Calculated properties

rhombohedral MoS₂(0001)/thortveitite-type In₂Si₂O₇(110) junction | r2SCAN+rVV10 with HSE06 band edges | valence offset (film less substrate) 2.82 eV | conduction offset (film less substrate) -0.550 eV
W5Ag (Cmmm) | MACE-MPA-0 (machine-learned potential) | lowest optical phonon at the zone centre (negative if imaginary) 63.66 cm⁻¹